Compound  Space group  Functional  Remark  Result
Rb2NbSbO6  Fm-3m  DFT-r2SCAN  -  unit cell volume 522.4 Å³; number of formula units Z 4
Fe2Al2Si3  P1, no. 1  DFT-r2SCAN  -  unit cell volume (Z = 2) 202.4 Å³
ZrFeCoGa  F-43m, no. 216  SCAN  -  cell volume V (Z = 4) 214.7 Å³
α-MnS  Fm-3m  MACE-MPA-0 (machine-learned potential)  not the ground state  volume of the conventional unit cell 134.0 Å³; number of atoms in the cell 8
beta-acetonitrile (C2H3N)  Cmc21, no. 36  rVV10  -  unit cell volume (24 atoms) 225.3 Å³; volume per atom 9.387 Å³
K2NaAlH6  Fm-3m, no. 225  r2SCANh  -  unit cell volume (40 atoms) 518.4 Å³
HfTi2SiO8  Pmmm, no. 47  DFT-PBE  -  cell volume V 127.3 Å³; number of formula units Z 1
CaGeO3 perovskite  Pnma  DFT-HSE06  -  unit cell volume 206.4 Å³; number of formula units Z 4